PET-OMat-S (machine-learned potential) run on CaSO4 (calcium sulfate) [#141] finished: unit cell volume (24 atoms) = 308.4 Å³, volume per atom = 12.85 Å³
r²SCAN run on CaRhAs (calcium rhodium arsenide) [#189] finished: unit cell volume = 166.0 Å³, number of atoms in the cell = 9, volume per atom = 18.44 Å³
r²SCAN run on Zn6S2Te3Se [#1] finished: conventional cell volume (Z = 1) = 291.4 Å³
TM run on Nb8Al intermetallic [#12] finished: volume of the unit cell = 316.9 Å³, number of formula units Z = 2
MS2 run on ScMnCuPt [F-43m] finished: unit cell volume = 248.7 Å³, number of atoms in the cell = 16
r²SCAN run on CuZn3Ti4N8 [P1] finished: cell volume V = 189.9 Å³, number of atoms in the cell = 16
GGA-PBEsol run on Cu2ZnSiS3Te [#9] finished: conventional cell volume = 627.5 Å³, number of formula units Z = 4
GGA-PBEsol run on TiCuGe (titanium copper germanide) [#189] finished: unit cell volume = 126.9 Å³, number of formula units Z = 3, volume per atom = 14.10 Å³
r²SCAN run on Cu7O8 (copper oxide) [#71] finished: volume of the unit cell = 364.8 Å³, number of atoms in the cell = 30, volume per atom = 12.16 Å³
GGA-PBEsol run on rock-salt LaSe [Fm-3m] finished: unit cell volume (Z = 4) = 218.3 Å³
HISS run on Cs2Ca2H2Cl3F [#69] finished: unit-cell volume (40 atoms) = 1015 Å³
HSE run on Cs2CaMgAg2S4 [C222] finished: unit cell volume (Z = 2) = 603.9 Å³
BLYP run on YNiAl2 [Cmcm] finished: conventional cell volume = 296.6 Å³, number of formula units Z = 4
r²SCAN run on Eu3Cu2Se4 (europium copper selenide) [#12] finished: unit cell volume (18 atoms) = 431.6 Å³, volume per atom = 23.98 Å³
r²SCAN run on Ca2Ag3AuZr2O8 [#3] finished: volume of the conventional unit cell (Z = 1) = 247.7 Å³, volume per atom = 15.48 Å³
LAK run on Cs12Bi3Sb (cesium bismuth antimonide) [#221] finished: unit cell volume (Z = 1) = 846.8 Å³
GGA-PBEsol run on CdSb2 (cadmium antimonide) [#33] finished: volume of the unit cell = 420.5 Å³, number of atoms in the cell = 12
DFT-LDA run on In (indium) [#225] finished: unit cell volume (4 atoms) = 98.32 Å³
GGA-PBEsol run on TaV2C2 (tantalum vanadium carbide) [#71] finished: cell volume (10 atoms) = 111.6 Å³
r²SCAN run on LiHgBO3 [#143] finished: unit-cell volume = 204.5 Å³, number of atoms in the cell = 18
r²SCAN run on MnFe2Al5 intermetallic [#139] finished: unit-cell volume = 215.5 Å³, number of atoms in the cell = 16, volume per atom = 13.47 Å³
SevenNet-l3i5 (machine-learned potential) run on In3PAsSb [#156] finished: volume of the unit cell (6 atoms) = 185.2 Å³, volume per atom = 30.87 Å³
HSE06+D3 run on C5H9Cl4Hg2NO2 [#1] finished: unit-cell volume (46 atoms) = 636.6 Å³
DFT-LDA run on GeSi4C [#44] finished: unit cell volume (12 atoms) = 200.2 Å³